{"compound": "thortveitite-type V2Mn2O7", "system": "-2.4% equibiaxial strain in (001)", "method": "r²SCAN+rVV10", "net magnetization [μB per atom]": 0.91}
{"compound": "C6H20CuN4O6", "space_group": "P-1", "method": "r²SCAN+rVV10", "net magnetization [μB per atom]": 0.03}
{"compound": "UOI", "space_group": "C2/m", "method": "r²SCAN+rVV10", "net magnetization [μB per atom]": 0.00}
{"compound": "Fe2Ba3O5Te", "space_group": "P4/mmm", "method": "r2SCAN", "net magnetization [μB per atom]": 0.00}
{"compound": "Hg4TeS3", "space_group": "Pmn21", "method": "HSE06+D3", "net magnetization [μB per atom]": 0.00}
{"compound": "Ca3Pu2TaN6", "space_group": "C2/m", "method": "r2SCAN", "net magnetization [μB per atom]": 0.75}
{"compound": "Sn2PdS6", "space_group": "P-31m", "method": "HSE06+D3", "net magnetization [μB per atom]": 0.00}
{"compound": "W2CuLa6O13Cl5", "space_group": "P-1", "method": "r²SCAN+rVV10", "net magnetization [μB per atom]": 0.00}